Ba6N2Te3 in R-3c by r²SCAN+rVV10 -> vibrational entropy (50 K) 98 J/(mol K), vibrational entropy (100 K) 224 J/(mol K), vibrational entropy (200 K) 387 J/(mol K), vibrational entropy (298 K) 491 J/(mol K), vibrational entropy (600 K) 679 J/(mol K), vibrational entropy (1000 K) 817 J/(mol K)
ScP2S6 in R3 by r²SCAN+rVV10 -> vibrational entropy (50 K) 24.3 J/(mol K), vibrational entropy (100 K) 76.5 J/(mol K), vibrational entropy (200 K) 171.9 J/(mol K), vibrational entropy (298 K) 243.9 J/(mol K), vibrational entropy (600 K) 387.9 J/(mol K), vibrational entropy (1000 K) 499.5 J/(mol K)
Mg2HgZnSe4 in I-42m by r²SCAN+rVV10 -> vibrational entropy (50 K) 52.8 J/(mol K), vibrational entropy (100 K) 121.6 J/(mol K), vibrational entropy (200 K) 228.0 J/(mol K), vibrational entropy (298 K) 300.8 J/(mol K), vibrational entropy (600 K) 435.2 J/(mol K), vibrational entropy (1000 K) 536.0 J/(mol K)
Ruddlesden–Popper BaLa2In2O7 by DFT-r2SCAN -> vibrational entropy (50 K) 29 J/(mol K), vibrational entropy (100 K) 95 J/(mol K), vibrational entropy (200 K) 220 J/(mol K), vibrational entropy (298 K) 316 J/(mol K), vibrational entropy (600 K) 506 J/(mol K), vibrational entropy (1000 K) 655 J/(mol K)
Fe2Ni in Cmcm by DFT-r2SCAN -> vibrational entropy (50 K) 3.9 J/(mol K), vibrational entropy (100 K) 20.1 J/(mol K), vibrational entropy (200 K) 55.5 J/(mol K), vibrational entropy (298 K) 81.6 J/(mol K), vibrational entropy (600 K) 131.4 J/(mol K), vibrational entropy (1000 K) 169.2 J/(mol K)
CaMn8S16 in P-3m1 by r²SCAN+rVV10 -> vibrational entropy (50 K) 40 J/(mol K), vibrational entropy (100 K) 165 J/(mol K), vibrational entropy (200 K) 440 J/(mol K), vibrational entropy (298 K) 652 J/(mol K), vibrational entropy (600 K) 1062 J/(mol K), vibrational entropy (1000 K) 1375 J/(mol K)
In3AsP2 in Cc by r²SCAN+rVV10 -> vibrational entropy (50 K) 30.0 J/(mol K), vibrational entropy (100 K) 76.2 J/(mol K), vibrational entropy (200 K) 150.6 J/(mol K), vibrational entropy (298 K) 203.4 J/(mol K), vibrational entropy (600 K) 303.0 J/(mol K), vibrational entropy (1000 K) 378.6 J/(mol K)
CuMgO2 in I4_1/amd by DFT-r2SCAN -> vibrational entropy (50 K) 2.4 J/(mol K), vibrational entropy (100 K) 12.8 J/(mol K), vibrational entropy (200 K) 42.4 J/(mol K), vibrational entropy (298 K) 70.4 J/(mol K), vibrational entropy (600 K) 130.8 J/(mol K), vibrational entropy (1000 K) 179.6 J/(mol K)
BaMnB2O5 in P2_1/c by r²SCAN+U -> vibrational entropy (50 K) 13.5 J/(mol K), vibrational entropy (100 K) 47.7 J/(mol K), vibrational entropy (200 K) 114.3 J/(mol K), vibrational entropy (298 K) 166.5 J/(mol K), vibrational entropy (600 K) 286.2 J/(mol K), vibrational entropy (1000 K) 388.8 J/(mol K)
TiSnNbO6 in P-31c by r²SCAN+U -> vibrational entropy (50 K) 7.2 J/(mol K), vibrational entropy (100 K) 33.3 J/(mol K), vibrational entropy (200 K) 99.9 J/(mol K), vibrational entropy (298 K) 162.0 J/(mol K), vibrational entropy (600 K) 297.9 J/(mol K), vibrational entropy (1000 K) 407.7 J/(mol K)
SrBiO2I in Cmcm by DFT-r2SCAN -> vibrational entropy (50 K) 28.0 J/(mol K), vibrational entropy (100 K) 67.5 J/(mol K), vibrational entropy (200 K) 126.5 J/(mol K), vibrational entropy (298 K) 168.5 J/(mol K), vibrational entropy (600 K) 250.0 J/(mol K), vibrational entropy (1000 K) 312.5 J/(mol K)
Mn2FeWO6 in P1 by r²SCAN+U -> vibrational entropy (50 K) 15 J/(mol K), vibrational entropy (100 K) 55 J/(mol K), vibrational entropy (200 K) 141 J/(mol K), vibrational entropy (298 K) 213 J/(mol K), vibrational entropy (600 K) 366 J/(mol K), vibrational entropy (1000 K) 488 J/(mol K)